r²SCAN+rVV10 run on Cs5Cd2Tl11 [Cm, #8] finished: unit cell volume (36 atoms) = 1368 Å³, volume per atom = 38.01 Å³
DFT (r2SCAN) run on BaLaSn [I4/mmm, #139] finished: cell volume (12 atoms) = 484.9 Å³, volume per atom = 40.41 Å³
DFT (r2SCAN) run on Ba2GaSe3 [P2_1/c, #14] finished: unit cell volume = 834.2 Å³, number of atoms in the cell = 24
DFT (PBE) run on Mg2LiPd [Fm-3m, #225] finished: volume of the conventional unit cell = 273.0 Å³, number of atoms in the cell = 16
PET-OMAD-S (machine-learned potential) run on HfSn3O8 [P-42m] finished: volume of the conventional unit cell = 135.4 Å³, number of atoms in the cell = 12
PET-OMAD-S (machine-learned potential) run on SnSiGe2 [P-4m2, #115] finished: unit-cell volume = 98.53 Å³, number of formula units Z = 1, volume per atom = 24.63 Å³
DFT (PBEsol) run on MgCu4S3Te2 [R3m] finished: unit-cell volume (hexagonal axes) = 615.0 Å³, number of atoms in the cell = 30
rev-vdW-DF2 run on Y5CSe4 [I4/m, #87] finished: cell volume (20 atoms) = 445.4 Å³, volume per atom = 22.27 Å³
DFT (r2SCAN) run on Ba4NiPt3Si4 [R3, #146] finished: unit cell volume (hexagonal axes) = 873.4 Å³, number of atoms in the cell = 36
DFT (r2SCAN) run on CuIr2O5 [P2_1, #4] finished: cell volume V = 169.8 Å³, number of formula units Z = 2
r²SCAN+rVV10 run on La2FeTe4 [C2, #5] finished: unit-cell volume (28 atoms) = 883.7 Å³, volume per atom = 31.56 Å³
DFT (PBEsol) run on fcc Ag finished: unit cell volume = 66.63 Å³, number of atoms in the cell = 4, volume per atom = 16.66 Å³
DFT (r2SCAN) run on ZrSiSe [P4/nmm, #129] finished: unit-cell volume = 112.7 Å³, number of formula units Z = 2
DFT (r2SCAN) run on CuAg2 [I4/mmm, #139] finished: unit cell volume = 276.1 Å³, number of formula units Z = 6
DFT (r2SCAN) run on Mg2SSe [I-42d, #122] finished: volume of the unit cell = 390.7 Å³, number of formula units Z = 4
DFT (r2SCAN) run on CsRbGaInO4 [P2/m, #10] finished: unit cell volume = 121.3 Å³, number of formula units Z = 1, volume per atom = 15.16 Å³
DFT (r2SCAN) run on Pd2Cu5 [C2/m, #12] finished: conventional cell volume = 175.9 Å³, number of atoms in the cell = 14, volume per atom = 12.56 Å³
MACE-MPA-0 (machine-learned potential) run on SnSi3O8 [R3m, #160] finished: conventional cell volume (hexagonal axes) = 711.4 Å³, number of formula units Z = 3
DFT (r2SCAN) run on Mg2Cd2S3Se [P3m1, #156] finished: volume of the unit cell (8 atoms) = 198.9 Å³
MACE-MPA-0 (machine-learned potential) run on CoCuCr4O8 [F-43m, #216] (remark: not the ground state) finished: unit cell volume = 601.9 Å³, number of atoms in the cell = 56
PET-OMAD-S (machine-learned potential) run on cubic ZrOS finished: volume of the conventional unit cell = 182.6 Å³, number of atoms in the cell = 12
DFT (r2SCAN) run on Pr8CoGa3 [P6_3mc, #186] finished: volume of the unit cell = 683.5 Å³, number of formula units Z = 2
DFT (r2SCAN) run on Pd4AgInSi [P4/mmm, #123] finished: cell volume = 111.9 Å³, number of atoms in the cell = 7
DFT (PBEsol) run on PdPt2Ni3Ge2Si [Pm, #6] finished: unit cell volume = 119.4 Å³, number of atoms in the cell = 9
SevenNet-l3i5 (machine-learned potential) run on Cu2HfP2 [P-3m1, #164] finished: cell volume = 76.88 Å³, number of formula units Z = 1
DFT (PBEsol) run on MnFePd4Al8 [P2/m, #10] finished: conventional cell volume (Z = 1) = 205.0 Å³
DFT (r2SCAN) run on Li2Ge4Sb5As [Cm, #8] finished: unit cell volume = 676.8 Å³, number of formula units Z = 2
DFT (r2SCAN) run on BaScCu2Ge2 [P-3m1, #164] finished: unit cell volume = 124.3 Å³, number of formula units Z = 1
r²SCAN+rVV10 run on YCu [Pm-3m] finished: cell volume V (Z = 1) = 40.98 Å³, volume per atom = 20.49 Å³
rVV10 run on Ta2SiP [P4mm, #99] finished: conventional cell volume (Z = 1) = 64.59 Å³
r²SCAN+rVV10 run on Ba2Sn [Pnma] finished: volume of the conventional unit cell = 518.8 Å³, number of formula units Z = 4
DFT (PBEsol) run on InBi [P4/mmm, #123] finished: unit cell volume (Z = 1) = 57.24 Å³